Calculated properties

| compound | symmetry | theory | remark | result |
|---|---|---|---|---|
| CrMn₂V | Fm3̄m | r2SCAN | may be wrong, to judge by measurements | Curie transition temperature 2990 K; mean-field ordering temperature 3800 K; θCW -5460 K; spin wave (SW) bandwidth WSW 882 meV |
| CaCu₃Ni₄O₁₂ | Im3̄ | r2SCAN | - | Curie transition temperature 438 K; mean-field ordering temperature 609 K; θCW 609 K; spin wave (SW) bandwidth WSW 895 meV |
| MnRh₅Ti₆ | Cmmm | r2SCAN | - | Curie transition temperature 40 K; mean-field ordering temperature 63 K; θCW 63 K; spin wave (SW) bandwidth WSW 159 meV |
| RbCr5Se8 | C2/m | r2SCAN | - | Curie transition temperature 156 K; mean-field ordering temperature 283 K; θCW 257 K; spin wave (SW) bandwidth WSW 79 meV |
| CuP₂S₆V | P1 | r2SCAN+rVV10 | - | Curie transition temperature 18 K; mean-field ordering temperature 26 K; θCW 26 K; spin wave (SW) bandwidth WSW 12 meV; quadratic spin-wave dispersion coefficient 34 meV Å²; exchange stiffness coefficient 0.14 pJ/m |
| Mn₂TaTi | Fm3̄m | r2SCAN | - | Curie transition temperature 304 K; mean-field ordering temperature 342 K; θCW 342 K; spin wave (SW) bandwidth WSW 324 meV |
| C₃CrSc₂ | Pbam | r2SCAN | - | Curie transition temperature 162 K; mean-field ordering temperature 309 K; θCW 309 K; spin wave (SW) bandwidth WSW 393 meV |
| CuFeLa₂O₆ | C2/m | r2SCAN | - | Curie transition temperature 756 K; mean-field ordering temperature 973 K; θCW -438 K; spin wave (SW) bandwidth WSW 482 meV; quadratic spin-wave dispersion coefficient 1140 meV Å²; exchange stiffness coefficient 12 pJ/m |
| Ca₄F₃Mg₄O₁₇P₄ | C2 | r2SCAN | - | Curie transition temperature 0.44 K; mean-field ordering temperature 0.88 K; θCW 0.88 K; spin wave (SW) bandwidth WSW 0.91 meV; quadratic spin-wave dispersion coefficient 2.1 meV Å²; exchange stiffness coefficient 0.00 pJ/m |
| AlMnTa₆ | Pm3̄ | r2SCAN | - | Curie transition temperature 740 K; mean-field ordering temperature 887 K; θCW 887 K; spin wave (SW) bandwidth WSW 199 meV |